With r2SCAN, we obtain for Al1 La1 O3 in Imma a volume of the unit cell of 217.6 Å³, a number of formula units Z of 4 and a volume per atom of 10.88 Å³. Calculations on Cd1 S1 Se3 Zn3 in R3m with PBEsol yield a volume of the unit cell (hexagonal axes) of 446.9 Å³, a number of formula units Z of 3 and a volume per atom of 18.62 Å³. With optB88-vdW, we obtain for Al1 Ta1 Y1 in P4/nmm a cell volume of 134.6 Å³, a number of formula units Z of 2 and a volume per atom of 22.43 Å³. Calculations on In2 O6 Rb1 Sb1 in P1 with r2SCAN yield a volume of the conventional unit cell of 181.8 Å³ and a number of formula units Z of 1.